r2SCAN run on rhombohedral B6C [R-3m] finished: calculated band gap = 0.00 eV
GW (G0W0 from r2SCAN) run on Mg6ZrO8 [Fm-3m] finished: calculated band gap = 7.48 eV
HSE06 run on orthorhombic barium aluminum selenide (BaAl4Se7) [Pmn2_1] finished: calculated band gap = 3.28 eV
LDA run on tetragonal K2MgGeSe4 [I-42m] finished: calculated band gap = 1.81 eV
r2SCAN run on orthorhombic scandium nickel germanide (Sc2Ni3Ge5) [Cmc2_1] finished: calculated band gap = 0.00 eV
revM06 run on rhombohedral cesium lanthanum thallium iodide (CsLaTl2I6) [R3] (remark: doubtful: it relaxed to a cell whose proportions differ from the given one's by over 8%) finished: calculated band gap = 5.50 eV
HSE06 run on cubic Nb-Pt-Tl compound NbPtTl [F-43m] finished: calculated band gap = 1.12 eV
HSE06 run on orthorhombic lanthanum bismuth gallium oxide (LaBiGa2O6) [Imm2], same cell size and shape as LaBiAl2O6 finished: calculated band gap = 4.07 eV